With PBEsol+DMFT, we obtain for CoFeTe2 (P-3m1, trigonal) an electronic heat capacity coefficient γ of 15.328 mJ/(mol K²). With PBEsol+DMFT, we obtain for hexagonal vanadium disilicide (VSi2) an electronic heat capacity coefficient γ of 6.903 mJ/(mol K²). Measurements on it find a Sommerfeld coefficient of 6.06 mJ/(mol K²) (low-temperature specific heat). Calculations on Ni4TaHfSi4 (Cmmm, orthorhombic) with PBEsol+DMFT yield an electronic heat capacity coefficient γ of 11.13 mJ/(mol K²). Calculations on CoPd2Ni5 (Immm) with PBEsol+DMFT yield an electronic heat capacity coefficient γ of 202.00 mJ/(mol K²). With PBEsol+DMFT, we obtain for NbWSi4C6 (P3m1, trigonal) an electronic heat capacity coefficient γ of 13.49 mJ/(mol K²). Calculations on Fe2SrSe4 (I4/m, tetragonal) with PBEsol+DMFT yield an electronic heat capacity coefficient γ of 29.246 mJ/(mol K²). Calculations on RuTiO4 (P21/c, monoclinic) with PBEsol+DMFT yield an electronic heat capacity coefficient γ of 30.780 mJ/(mol K²). Calculations on GaAlV6 (P-4m2, tetragonal) with PBEsol+DMFT yield an electronic heat capacity coefficient γ of 62.536 mJ/(mol K²). Calculations on Ir2VTa (P4/mmm, tetragonal) ((1+1) SL) with PBEsol+DMFT yield an electronic heat capacity coefficient γ of 9.732 mJ/(mol K²). With PBEsol+DMFT, we obtain for Al5AgW2Nb (C2, monoclinic) an electronic heat capacity coefficient γ of 14.319 mJ/(mol K²). With PBEsol+DMFT, we obtain for Ta2NbC3 (P-3m1) an electronic heat capacity coefficient γ of 3.810 mJ/(mol K²). Calculations on the (001) surface of Gd2CoAl4Ge2 (I4/mmm) (9.7 Å film) with PBEsol+DMFT yield an electronic heat capacity coefficient γ of 14.616 mJ/(mol K²). Calculations on Ni2CaSb2O4Se2 (I4/mmm, tetragonal) with PBEsol+DMFT yield an electronic heat capacity coefficient γ of 13.77 mJ/(mol K²). With PBEsol+DMFT, we obtain for CdIrNiGa (F-43m) an electronic heat capacity coefficient γ of 6.404 mJ/(mol K²). Calculations on Al5MoTi2 (Pmmm, orthorhombic) with PBEsol+DMFT yield an electronic heat capacity coefficient γ of 13.544 mJ/(mol K²). Calculations on L21 AlCo2Ta ((001) in-plane biaxial strain of -1.5%) with PBEsol+DMFT yield an electronic heat capacity coefficient γ of 21.448 mJ/(mol K²). Calculations on 1T-vanadium(IV) sulfide (VS2) ((10-10) plane strained biaxially by -1.5%, remaining dimensions unchanged) with PBEsol+DMFT yield an electronic heat capacity coefficient γ of 6.969 mJ/(mol K²). Calculations on GaCo4Y (F-43m, cubic) ([001] axis strained uniaxially by -2%) with PBEsol+DMFT yield an electronic heat capacity coefficient γ of 85.56 mJ/(mol K²). With PBEsol+DMFT, we obtain for Pt2TiMg (P4/mmm, tetragonal) an electronic heat capacity coefficient γ of 9.832 mJ/(mol K²). Calculations on IrMnZr (Imma, orthorhombic) with PBEsol+DMFT yield an electronic heat capacity coefficient γ of 24.975 mJ/(mol K²). With PBEsol+DMFT, we obtain for the orthorhombic VCaO3 (100) surface (Pnma, orthorhombic) (t_film = 5.3 Å) an electronic heat capacity coefficient γ of 6.480 mJ/(mol K²). With PBEsol+DMFT, we obtain for Pt2V3Ti3 (R32, rhombohedral) an electronic heat capacity coefficient γ of 17.952 mJ/(mol K²). With PBEsol+DMFT, we obtain for Pb4NiIr (P4/mmm, tetragonal) an electronic heat capacity coefficient γ of 7.710 mJ/(mol K²). With PBEsol+DMFT, we obtain for Ir3Fe (Fmmm, orthorhombic) an electronic heat capacity coefficient γ of 22.368 mJ/(mol K²). Calculations on TiGe (Imm2, orthorhombic) (at the lattice parameters of SnGe) with PBEsol+DMFT yield an electronic heat capacity coefficient γ of 17.168 mJ/(mol K²). Calculations on Sc2Co3Sn2 (R3m) with PBEsol+DMFT yield an electronic heat capacity coefficient γ of 13.419 mJ/(mol K²). Calculations on SnHfV2S8 (P2/m) with PBEsol+DMFT yield an electronic heat capacity coefficient γ of 59.80 mJ/(mol K²). With PBEsol+DMFT, we obtain for Mo2Ta (P4/nmm, tetragonal) an electronic heat capacity coefficient γ of 2.940 mJ/(mol K²). Calculations on MoTa2ZrSi2 (Fmm2, orthorhombic) with PBEsol+DMFT yield an electronic heat capacity coefficient γ of 7.716 mJ/(mol K²). Calculations on the Co5Cr (100) surface (C2/m, monoclinic) (t_film = 11.0 Å) with PBEsol+DMFT yield an electronic heat capacity coefficient γ of 51.852 mJ/(mol K²). With PBEsol+DMFT, we obtain for the NiPt3 (110) surface (Pmmm, orthorhombic) (t_film = 4.4 Å) an electronic heat capacity coefficient γ of 30.348 mJ/(mol K²). Calculations on NiZr3Hf3Sb2 (P-62m, hexagonal) with PBEsol+DMFT yield an electronic heat capacity coefficient γ of 15.120 mJ/(mol K²).